Crystal  Space group  Case  Method  E − E(Imm2 ordering) [meV per atom]
SnCu2Te3  Cc  P1-ordered  PET-OMat-S (machine-learned potential)  0.641
Mg2HgCd2S4Se  C2  C2 ordering, 50% unlike pairs  PET-OMAD-S (machine-learned potential)  5.722